compound  space group  method  remark  total spin moment [μB/formula unit]
Ba₃BeO₃(O₂)  P2₁/m  r²SCAN  -  0.00
Mg₂PdSb  Fm3̄m  GGA-PBEsol  -  0.00
niobium dioxide bromide  Pnma  r2SCAN+rVV10  -  0.00
Cs2RbMnF6  I4/m  r2SCAN+U  -  4.0
AgMnFeO4  P2/c  r2SCAN+U  -  0.00
MnCoPd₃Pt₃  P4̄m2  DFT-LDA  another spin order may be lower  7.10
PrAsTe  Pnma  r²SCAN  4f moments left out  0.00
KNa₂BN₂  I4/mmm  GGA-PBE  -  0.00
CuTiVS₄  Pmma  r²SCAN  the magnetic order is undecided  1.99
P4S10  R3  r2SCAN+D4  -  0.00
petzite (Ag₃AuTe₂)  -  r2SCAN+rVV10  -  0.00
Au₃Ag₄Co₂In₃  P3m1  GGA-PBEsol  another spin order may be lower  3.12